Simulation summary

r²SCAN gives Mg4Ga2SiB2 (space group P-6m2) a cell volume V (9 atoms) of 140.6 Å³.
r²SCAN predicts that rhombohedral CuPbF6 (space group R-3, rhombohedral) has a unit cell volume (hexagonal axes) of 332.9 Å³ and a number of formula units Z of 3.
PET-OMAD-S (machine-learned potential) gives TaNbCS (space group Imm2) a unit cell volume of 104.9 Å³ and a number of atoms in the cell of 8.
GGA-PBEsol predicts that tetragonal Na2InGaSe4 (space group I-4, tetragonal) has a unit-cell volume of 448.1 Å³, a number of atoms in the cell of 16 and a volume per atom of 28.00 Å³.
HSE predicts that monoclinic Te2SeSO8 (space group Cm, monoclinic) has a volume of the unit cell (Z = 2) of 374.5 Å³.
GGA-PBEsol gives hexagonal Sc3RuAl3Sn2 (space group P-62m, hexagonal) a volume of the conventional unit cell of 172.3 Å³, a number of atoms in the cell of 9 and a volume per atom of 19.14 Å³.
r²SCAN+U+rVV10 gives NiPdCl6 (space group P-31c) a unit cell volume (Z = 2) of 349.8 Å³.
GGA-PBEsol predicts that orthorhombic Ru2PtAl3 (space group Cmmm, orthorhombic) has a cell volume of 160.7 Å³ and a number of formula units Z of 2.
r²SCAN gives Ba2Bi4O9 (space group Cm) a unit cell volume of 529.2 Å³ and a number of formula units Z of 2.
PET-OMat-S (machine-learned potential) gives tetragonal YRu2Si2 (space group I4/mmm, tetragonal) a unit cell volume of 167.2 Å³ and a number of atoms in the cell of 10.
PET-MAD-S 1.6 (machine-learned potential) gives PtBi2 (space group P31m) a volume of the unit cell (9 atoms) of 239.1 Å³.
GGA-PBEsol gives Cu2InAlS2Se2 (space group C2) a unit cell volume of 334.8 Å³ and a number of formula units Z of 2.